DFT results

r2SCAN with HSE06 band edges predicts that substitutional Mg on the Ga site in InGa7O12 [P-1, #2] (Wyckoff position 2i (0.28, 0.04, 0.04), at the chemical potential limit that most favours the defect) (remark: further charges may be stable) has a defect formation energy ΔHD,q (q = +1, EF = EV) of 2.24 eV, a defect formation energy ΔHD,q (q = 0, EF = EV) of 1.74 eV and a defect formation energy ΔHD,q (q = -1, EF = EV) of 3.08 eV. r2SCAN with HSE06 band edges predicts that interstitial O in kyanite-type Al2GeO5 [P-1] (in the growth that favours it most) has a defect formation energy ΔHD,q (q = +2, EF = EV) of 2.02 eV, a defect formation energy ΔHD,q (q = +1, EF = EV) of 2.49 eV, a defect formation energy ΔHD,q (q = 0, EF = EV) of 4.00 eV, a defect formation energy ΔHD,q (q = -1, EF = EV) of 8.13 eV and a defect formation energy ΔHD,q (q = -2, EF = EV) of 11.42 eV. r2SCAN with HSE06 band edges gives F on O's site in SrAu2O4 [I41/a] (in equilibrium with the phases into which the crystal would decompose) (remark: further charges may be stable) a defect formation energy ΔHD,q (q = +1, EF = EV) of 0.51 eV, a defect formation energy ΔHD,q (q = 0, EF = EV) of 2.40 eV and a defect formation energy ΔHD,q (q = -1, EF = EV) of 5.03 eV. r2SCAN+rVV10 with HSE06 band edges gives O on N's site in alpha-TiNI [Pmmn] (in equilibrium with the phases into which the crystal would decompose) (remark: further charges may be stable) a defect formation energy ΔHD,q (q = +1, EF = EV) of -0.47 eV. r2SCAN with HSE06 band edges predicts that substitutional F on the S site in PrHo3S6 [P21/m, #11] (Wyckoff position 2e (0.48, 0.25, 0.11), at the chemical potential limit most favorable to the defect) (remark: further charges may be stable) has a defect formation energy ΔHD,q (q = +1, EF = EV) of -1.25 eV and a defect formation energy ΔHD,q (q = 0, EF = EV) of 0.50 eV. r2SCAN+rVV10 with HSE06 band edges gives substitutional vanadium on the Zn site in Ba2ZnSb2 [Ibam, #72] (at the chemical potential limit most favorable to the defect) a defect formation energy ΔHD,q (q = +3, EF = EV) of 1.02 eV, a defect formation energy ΔHD,q (q = +2, EF = EV) of 0.49 eV, a defect formation energy ΔHD,q (q = +1, EF = EV) of 0.36 eV, a defect formation energy ΔHD,q (q = 0, EF = EV) of 0.85 eV, a defect formation energy ΔHD,q (q = -1, EF = EV) of 1.76 eV and a defect formation energy ΔHD,q (q = -2, EF = EV) of 2.97 eV. r2SCAN+rVV10 with HSE06 band edges gives interstitial H in Hg2PBrCl [C2/m] (in the growth that favours it most) a defect formation energy ΔHD,q (q = +1, EF = EV) of 0.01 eV and a defect formation energy ΔHD,q (q = -1, EF = EV) of 3.50 eV. r2SCAN+rVV10 with HSE06 band edges predicts that H in an interstitial position in Ag2GeTeS2 [Imm2, #44] (at the chemical potential limit most favorable to the defect) has a defect formation energy ΔHD,q (q = +1, EF = EV) of 0.71 eV and a defect formation energy ΔHD,q (q = -1, EF = EV) of 2.35 eV.